Calculated properties

Ti4Cr3CaO12 (Im-3, cubic) by PBE+U => unit cell volume (40 atoms) 431.2 Å³
Cs2LiIrBr6 (P-3m1) by r2SCAN+rVV10 => unit cell volume 302.6 Å³, number of formula units Z 1